{"compound": "CdPb2SnTe4", "space_group": "#66", "method": "DFT (PBEsol)", "unit cell volume [Å³]": 996.9, "number of atoms in the cell": 32}
{"compound": "AcCoN3", "space_group": "#12", "method": "r2SCAN meta-GGA", "cell volume (20 atoms) [Å³]": 335.8}
{"compound": "Sr2MnRuO6", "space_group": "I4/m", "method": "r2SCAN meta-GGA", "volume of the conventional unit cell (Z = 2) [Å³]": 237.0, "volume per atom [Å³]": 11.85}
{"compound": "As4Mo2TaW", "space_group": "#38", "method": "r2SCAN meta-GGA", "unit cell volume (16 atoms) [Å³]": 263.2}
{"compound": "FeGe2Mn", "space_group": "#123", "method": "PET-OMat-S (machine-learned potential)", "unit cell volume (Z = 1) [Å³]": 49.33, "volume per atom [Å³]": 12.33}
{"compound": "O6Pb2SnTi", "space_group": "#25", "method": "MACE-MPA-0+D3(BJ) (machine-learned potential)", "unit cell volume (10 atoms) [Å³]": 133.5, "volume per atom [Å³]": 13.35}
{"compound": "NSnTi2", "space_group": "#166", "method": "LAK", "volume of the conventional unit cell (hexagonal axes, 12 atoms) [Å³]": 182.3, "volume per atom [Å³]": 15.19}
{"compound": "Ga5AsSb4", "space_group": "I-4", "method": "SevenNet-0+D3(BJ) (machine-learned potential)", "conventional cell volume [Å³]": 548.7, "number of formula units Z": 2}